DFT results

1. lead yttrium nitride Pb₂Y₄N₃ in R3̄m: r2SCAN unit cell volume (hexagonal axes, 27 atoms) 523.8 Å³
2. indium hafnium nitride InHf₄N₃ in P6₃/mmc: r2SCAN unit cell volume 226.1 Å³, number of atoms in the cell 16
3. Sr2PN3 in Cmce: r²SCAN+rVV10 unit cell volume (48 atoms) 685.9 Å³
4. In₂NTe in R3̄m: PBE unit cell volume (hexagonal axes) 250.5 Å³, number of formula units Z 3
5. intermetallic Mg₂Sc₂Ti in Fmmm: PBEsol unit cell volume (Z = 4) 428.3 Å³
6. zirconium manganese iron phosphide ZrMnFeP₂ in F222: PBEsol unit cell volume 253.7 Å³, number of formula units Z 4
7. iron indium silicide Fe₂InSi in P4/mmm: r2SCAN (remark: doubtful: it relaxed to a cell whose proportions differ from the given one's by over 8%) unit cell volume 54.83 Å³, number of formula units Z 1
8. lanthanum nickel manganese nitride LaNiMn₂N₃ in P6₃22: r2SCAN unit cell volume (Z = 2) 201.9 Å³